DFT results

According to r2SCAN+SOC, Hg2MgSe3 (Imm2) (remark: The undoped crystal's own electrons and holes change the coefficient by 10 μV/K or more up to 10¹⁸ per cm³ at 600 K and up to 10¹⁹ at 900 K, and the second set's often at heavier doping and lower temperature too. Those values, of which some even have their sign reversed, hang on the gap, and on giving electrons and holes the same relaxation time. r2SCAN usually makes a gap too narrow. HSE06 gives these bands a gap of 0.88 eV) has a undoped Seebeck coefficient with scattering by density of states (300 K) of -747 μV/K, a undoped Seebeck coefficient with scattering by density of states (600 K) of -355 μV/K and a undoped Seebeck coefficient with scattering by density of states (900 K) of -226 μV/K.

According to HSE06+SOC, AgAsBa (P63/mmc) has a undoped Seebeck coefficient with scattering by density of states (600 K) of 280 μV/K and a undoped Seebeck coefficient with scattering by density of states (900 K) of 276 μV/K.

According to r2SCAN+SOC, wurtzite InSb (P63mc) (remark: The undoped crystal's own electrons and holes change the coefficient by 10 μV/K or more up to 10¹⁹ per cm³ at 300 K, up to 10¹⁹ at 600 K and up to 10¹⁹ at 900 K, and the second set's often at heavier doping and lower temperature too. Those values, of which some even have their sign reversed, hang on the gap, and on giving electrons and holes the same relaxation time. r2SCAN can close a real gap. HSE06 gives these bands a gap of 0.12 eV) has a undoped Seebeck coefficient with scattering by density of states (300 K) of -67 μV/K, a undoped Seebeck coefficient with scattering by density of states (600 K) of -43 μV/K and a undoped Seebeck coefficient with scattering by density of states (900 K) of -30 μV/K.

At the r2SCAN+SOC level, InSeF (C2/m) shows a undoped Seebeck coefficient with scattering by density of states (900 K) of -774 μV/K.